Computed values

| Compound | Symmetry | Functional | Result |
|---|---|---|---|
| Hf2CTe | R3m | r2SCAN | average Bader volume per Hf atom 13.6 Å^3; average Bader volume per C atom 15.2 Å^3; average Bader volume per Te atom 27.8 Å^3 |
| Rb2CoF6 | Fm-3m | r2SCAN+U | average Bader volume per Rb atom 24.6 Å^3; average Bader volume per Co atom 6.1 Å^3; average Bader volume per F atom 15.1 Å^3 |
| Ca4Ni2Ga3 | C2/m | r2SCAN | average Bader volume per Ca atom 17.1 Å^3; average Bader volume per Ni atom 22.6 Å^3; average Bader volume per Ga atom 29.8 Å^3 |
| Ca2Zn6Sn3 | P-62m | r2SCAN | average Bader volume per Ca atom 15.4 Å^3; average Bader volume per Zn atom 18.8 Å^3; average Bader volume per Sn atom 31.6 Å^3 |
| CuSe2 | Pa-3 | r2SCAN | average Bader volume per Cu atom 12.2 Å^3; average Bader volume per Se atom 22.7 Å^3 |
| ScAu2Sn | Fm-3m | r2SCAN | average Bader volume per Sc atom 11.1 Å^3; average Bader volume per Au atom 23.9 Å^3; average Bader volume per Sn atom 19.6 Å^3 |
| Y2ZrCo9 | R-3m | r2SCAN | average Bader volume per Y atom 14.2 Å^3; average Bader volume per Zr atom 14.6 Å^3; average Bader volume per Co atom 14.1 Å^3 |
| Hf7TiO16 | P1 | r2SCAN | average Bader volume per Hf atom 9.8 Å^3; average Bader volume per Ti atom 7.2 Å^3; average Bader volume per O atom 11.8 Å^3 |
| C9H13NO6 | P21 | r2SCAN+rVV10 | average Bader volume per C atom 6.8 Å^3; average Bader volume per H atom 5.9 Å^3; average Bader volume per O atom 15.9 Å^3; average Bader volume per N atom 11.2 Å^3 |
| Fe3Si | Fm-3m | r2SCAN | average Bader volume per Fe atom 10.6 Å^3; average Bader volume per Si atom 12.5 Å^3 |
| Ba6Te3SeBr2 | C2/m | r2SCAN+rVV10 | average Bader volume per Ba atom 30.3 Å^3; average Bader volume per Te atom 53.4 Å^3; average Bader volume per Se atom 44.7 Å^3; average Bader volume per Br atom 41.4 Å^3 |
| Ba3CrO6 | Cmc2_1 | r2SCAN | average Bader volume per Ba atom 27.3 Å^3; average Bader volume per Cr atom 7.5 Å^3; average Bader volume per O atom 18.7 Å^3 |
| Ti6Bi2As | P-62m | r2SCAN | average Bader volume per Ti atom 13.5 Å^3; average Bader volume per Bi atom 31.9 Å^3; average Bader volume per As atom 23.5 Å^3 |
| Mg2Pd2Si3 | C2/m | r2SCAN | average Bader volume per Mg atom 6.1 Å^3; average Bader volume per Pd atom 22.6 Å^3; average Bader volume per Si atom 17.9 Å^3 |
| LaSCl | P21/c | r2SCAN+rVV10 | average Bader volume per La atom 21.1 Å^3; average Bader volume per S atom 31.7 Å^3; average Bader volume per Cl atom 32.3 Å^3 |
| Ba(PF6)2 | P-4m2 | r2SCAN+rVV10 | average Bader volume per Ba atom 23.9 Å^3; average Bader volume per P atom 2.2 Å^3; average Bader volume per F atom 14.5 Å^3 |
| Mg4GaSi3 | Pmm2 | r2SCAN | average Bader volume per Mg atom 6.7 Å^3; average Bader volume per Ga atom 30.0 Å^3; average Bader volume per Si atom 31.4 Å^3 |
| KHg2O2I | P6222 | r2SCAN+rVV10 | average Bader volume per K atom 19.5 Å^3; average Bader volume per Hg atom 25.0 Å^3; average Bader volume per O atom 15.1 Å^3; average Bader volume per I atom 46.3 Å^3 |
| TlFe(PO4)2 | C2/m | r2SCAN+U | average Bader volume per Tl atom 15.4 Å^3; average Bader volume per Fe atom 7.5 Å^3; average Bader volume per P atom 2.8 Å^3; average Bader volume per O atom 14.4 Å^3 |
| RhCu8 | I4/mmm | r2SCAN | average Bader volume per Rh atom 15.5 Å^3; average Bader volume per Cu atom 11.3 Å^3 |
| WAl2 | Cmcm | r2SCAN | average Bader volume per W atom 29.5 Å^3; average Bader volume per Al atom 7.8 Å^3 |
| ZrRh5Ga4 | P4/mmm | r2SCAN | average Bader volume per Zr atom 13.5 Å^3; average Bader volume per Rh atom 17.2 Å^3; average Bader volume per Ga atom 10.9 Å^3 |
| V3W | Fm-3m | r2SCAN | average Bader volume per V atom 11.5 Å^3; average Bader volume per W atom 21.6 Å^3 |
| Ba2MoF7 | P1 | r2SCAN+U | average Bader volume per Ba atom 23.6 Å^3; average Bader volume per Mo atom 12.6 Å^3; average Bader volume per F atom 14.6 Å^3 |
| Mn5Pt6Ga | Immm | r2SCAN | average Bader volume per Mn atom 10.2 Å^3; average Bader volume per Pt atom 19.1 Å^3; average Bader volume per Ga atom 10.9 Å^3 |
| Bi2ZnO4 | C2/m | r2SCAN | average Bader volume per Bi atom 20.8 Å^3; average Bader volume per Zn atom 9.4 Å^3; average Bader volume per O atom 13.6 Å^3 |
| YScBrCl2 | C2/m | r2SCAN+rVV10 | average Bader volume per Y atom 17.8 Å^3; average Bader volume per Sc atom 20.0 Å^3; average Bader volume per Br atom 32.7 Å^3; average Bader volume per Cl atom 29.2 Å^3 |
| CrTiS3 | R-3 | r2SCAN | average Bader volume per Cr atom 9.8 Å^3; average Bader volume per Ti atom 9.4 Å^3; average Bader volume per S atom 23.1 Å^3 |
| V8Cr2Mn | C2/m | r2SCAN | average Bader volume per V atom 12.1 Å^3; average Bader volume per Cr atom 14.2 Å^3; average Bader volume per Mn atom 14.8 Å^3 |
| Pt3RhSe8 | R-3m | r2SCAN+rVV10 | average Bader volume per Pt atom 17.6 Å^3; average Bader volume per Rh atom 15.3 Å^3; average Bader volume per Se atom 24.2 Å^3 |
| Na2Sb2(C2O4)F6 | C2/c | r2SCAN | average Bader volume per Na atom 8.4 Å^3; average Bader volume per Sb atom 18.4 Å^3; average Bader volume per C atom 5.2 Å^3; average Bader volume per O atom 16.0 Å^3; average Bader volume per F atom 15.6 Å^3 |
| Ti2TaPd9 | P4/mmm | r2SCAN | average Bader volume per Ti atom 9.8 Å^3; average Bader volume per Ta atom 12.9 Å^3; average Bader volume per Pd atom 16.4 Å^3 |